DFT results

We ran DFT-LDA on YScAlN3 (P3m1, trigonal) and found that its unit cell volume (Z = 1) is 65.88 Å³.
We ran PET-MAD-S 1.6 (machine-learned potential) on Cu5Zn2Al (I4/mmm, tetragonal) and found that its unit cell volume (Z = 2) is 196.2 Å³.
We ran r2SCAN+rVV10 on RbCaPu2Cl8 (P2/m, monoclinic) and found that its volume of the conventional unit cell (Z = 1) is 371.0 Å³ and its volume per atom is 30.92 Å³.
We ran DFT (PBEsol) on Rb2BaSn2Se4 (C2/m, monoclinic) and found that its cell volume V is 601.9 Å³ and its number of formula units Z is 2.
When B2 RuSi is calculated with DFT (PBE), the cell volume V is 25.42 Å³, the number of formula units Z is 1 and the volume per atom is 12.71 Å³.
When SrTiIrGa (F-43m, cubic) is calculated with DFT (PBEsol), the unit cell volume is 280.4 Å³ and the number of formula units Z is 4.
When NaAlSe2 (I-42d, tetragonal) is calculated with PET-MAD-S 1.6 (machine-learned potential), the volume of the conventional unit cell (16 atoms) is 418.7 Å³.
When Sc2N (I41/amd, tetragonal) is calculated with DFT (PBEsol), the cell volume is 187.0 Å³ and the number of atoms in the cell is 12.
We ran vdW-DF2 on B2 RuAl and found that its unit cell volume (Z = 1) is 28.56 Å³.
When CsKBiF6 (P3m1) is calculated with HSE06 hybrid DFT, the cell volume is 177.0 Å³ and the number of formula units Z is 1.
We ran optB88-vdW on RhGe2 (I4/mcm, tetragonal) and found that its cell volume is 201.0 Å³, its number of atoms in the cell is 12 and its volume per atom is 16.75 Å³.
We ran HSE06 hybrid DFT on Y2ZnFe3 (R-3m, rhombohedral) (remark: doubtful) and found that its unit cell volume (hexagonal axes) is 343.7 Å³ and its number of atoms in the cell is 18.